First-principles data

With r²SCAN, we obtain for CGe3Si6 (R3m) a volume of the conventional unit cell (hexagonal axes) of 566.7 Å³, a number of atoms in the cell of 30 and a volume per atom of 18.89 Å³.
Calculations on SrZnSn2O6 (R3) with HSE yield a volume of the conventional unit cell (hexagonal axes) of 443.1 Å³ and a number of atoms in the cell of 30.
Calculations on dicesium trisulfide (Cmc2_1) with GGA-PBEsol yield a volume of the conventional unit cell (Z = 4) of 659.0 Å³.
With r²SCAN, we obtain for CsMn2N2 (I4/mmm) a volume of the conventional unit cell of 170.8 Å³ and a number of atoms in the cell of 10.
Calculations on CsPdTe (C2/m) with r2SCAN+rVV10 yield a volume of the conventional unit cell of 422.5 Å³ and a number of atoms in the cell of 12.
Calculations on C6Si5W (P3m1) with r2SCAN+D3(BJ)-ATM yield a volume of the conventional unit cell of 128.3 Å³, a number of atoms in the cell of 12 and a volume per atom of 10.69 Å³.
Calculations on Bi2Cs2K2Zn (R-3m) with HSE yield a volume of the conventional unit cell (hexagonal axes) of 1064 Å³, a number of formula units Z of 3 and a volume per atom of 50.68 Å³.
With r²SCAN, we obtain for CeCo4EuSi4 (P4/mmm) a volume of the conventional unit cell of 153.3 Å³ and a number of formula units Z of 1.